Simulation summary

Cs₂PuO₅ [P4/mmm, #123] / r2SCAN shifted to the HSE06 gap with spin–orbit coupling / computed absorption edge offset above Eg: 0.09 eV / direct optical absorption onset E_onset at 10 μm⁻¹: 3.42 eV / α_direct at λ = 589 nm: 4.0 per μm / ideal solar conversion efficiency of a 0.5 micron thick PV cell without phonon-assisted absorption: 18.2 %
Li₂ZnSe₂ [P3m1, #156] / r2SCAN+rVV10 shifted to the HSE06 gap / computed absorption edge offset above Eg: 0.11 eV / direct optical absorption onset E_onset at 10 μm⁻¹: 3.84 eV / α_direct at λ = 589 nm: 0.00 per μm / ideal solar conversion efficiency of a 0.5 micron thick PV cell without phonon-assisted absorption: 10.0 %
Ce₂OSBr₂ [Pmc2₁, #26] / r2SCAN+rVV10 shifted to the HSE06 gap / computed absorption edge offset above Eg: 0.01 eV / direct optical absorption onset E_onset at 10 μm⁻¹: 5.32 eV / α_direct at λ = 589 nm: 0.00 per μm / ideal solar conversion efficiency of a 0.5 micron thick PV cell without phonon-assisted absorption: 8.9 %
Na₄U₃ZrN₈ [R3̄m, #166] / r2SCAN shifted to the HSE06 gap / computed absorption edge offset above Eg: 0.02 eV / direct optical absorption onset E_onset at 10 μm⁻¹: 2.51 eV / α_direct at λ = 589 nm: 0.00 per μm / ideal solar conversion efficiency of a 0.5 micron thick PV cell without phonon-assisted absorption: 9.8 %
Ba₃Al₂N₄ [Pnna, #52] / r2SCAN shifted to the HSE06 gap / computed absorption edge offset above Eg: 0.42 eV / direct optical absorption onset E_onset at 10 μm⁻¹: 3.56 eV / α_direct at λ = 589 nm: 0.00 per μm / ideal solar conversion efficiency of a 0.5 micron thick PV cell without phonon-assisted absorption: 4.2 %
Ce₂AcCuN₄ [Cmcm, #63] / r2SCAN shifted to the HSE06 gap / computed absorption edge offset above Eg: 0.04 eV / direct optical absorption onset E_onset at 10 μm⁻¹: 1.99 eV / α_direct at λ = 589 nm: 15 per μm / ideal solar conversion efficiency of a 0.5 micron thick PV cell without phonon-assisted absorption: 25.7 %
KIBr₆ [P1, #1] / r2SCAN+rVV10 shifted to the HSE06 gap / computed absorption edge offset above Eg: 0.40 eV / direct optical absorption onset E_onset at 10 μm⁻¹: 3.06 eV / α_direct at λ = 589 nm: 0.00 per μm / ideal solar conversion efficiency of a 0.5 micron thick PV cell without phonon-assisted absorption: 8.4 %
Li₂CeSbS₄ [Imma, #74] / r2SCAN shifted to the HSE06 gap / computed absorption edge offset above Eg: 0.53 eV / direct optical absorption onset E_onset at 10 μm⁻¹: 4.15 eV / α_direct at λ = 589 nm: 0.00 per μm / ideal solar conversion efficiency of a 0.5 micron thick PV cell without phonon-assisted absorption: 6.2 %
Rb₃NaU₃Se₈ [C2/m, #12] / r2SCAN+rVV10 shifted to the HSE06 gap / computed absorption edge offset above Eg: 0.16 eV / direct optical absorption onset E_onset at 10 μm⁻¹: 2.42 eV / α_direct at λ = 589 nm: 0.00 per μm / ideal solar conversion efficiency of a 0.5 micron thick PV cell without phonon-assisted absorption: 13.4 %
Rb₃PrNd₂Te₆ [C2/m, #12] / r2SCAN+rVV10 shifted to the HSE06 gap (remark: 4f levels left out) / computed absorption edge offset above Eg: 0.72 eV / direct optical absorption onset E_onset at 10 μm⁻¹: 2.76 eV / α_direct at λ = 589 nm: 0.00 per μm / ideal solar conversion efficiency of a 0.5 micron thick PV cell without phonon-assisted absorption: 7.0 %
K₄AsBr [I4₁/amd, #141] / r2SCAN+rVV10 shifted to the HSE06 gap / computed absorption edge offset above Eg: 0.17 eV / direct optical absorption onset E_onset at 10 μm⁻¹: 1.93 eV / α_direct at λ = 589 nm: 13 per μm / ideal solar conversion efficiency of a 0.5 micron thick PV cell without phonon-assisted absorption: 19.9 %
Na₆MnO₄ [P6₃mc, #186] / r2SCAN+U shifted to the HSE06 gap / computed absorption edge offset above Eg: 0.03 eV / direct optical absorption onset E_onset at 10 μm⁻¹: 4.19 eV / α_direct at λ = 589 nm: 3.0 per μm / ideal solar conversion efficiency of a 0.5 micron thick PV cell without phonon-assisted absorption: 23.0 %
SrCuScTe₃ [Cmcm, #63] / r2SCAN+rVV10 shifted to the HSE06 gap / computed absorption edge offset above Eg: 0.34 eV / direct optical absorption onset E_onset at 10 μm⁻¹: 2.13 eV / α_direct at λ = 589 nm: 8.9 per μm / ideal solar conversion efficiency of a 0.5 micron thick PV cell without phonon-assisted absorption: 19.7 %
Tl₃DyAc₂Te₆ [C2/m, #12] / r2SCAN+rVV10 shifted to the HSE06 gap (remark: 4f levels left out) / computed absorption edge offset above Eg: 0.96 eV / direct optical absorption onset E_onset at 10 μm⁻¹: 2.91 eV / α_direct at λ = 589 nm: 0.060 per μm / ideal solar conversion efficiency of a 0.5 micron thick PV cell without phonon-assisted absorption: 8.1 %
NaLiRuCl₆ [P3̄1c, #163] / r2SCAN shifted to the HSE06 gap / computed absorption edge offset above Eg: 0.05 eV / direct optical absorption onset E_onset at 10 μm⁻¹: 1.85 eV / α_direct at λ = 589 nm: 0.060 per μm / ideal solar conversion efficiency of a 0.5 micron thick PV cell without phonon-assisted absorption: 17.1 %
chromium thiophosphate [C2/m, #12] / r2SCAN+rVV10 shifted to the HSE06 gap / computed absorption edge offset above Eg: 0.13 eV / direct optical absorption onset E_onset at 10 μm⁻¹: 2.17 eV / α_direct at λ = 589 nm: 8.5 per μm / ideal solar conversion efficiency of a 0.5 micron thick PV cell without phonon-assisted absorption: 20.2 %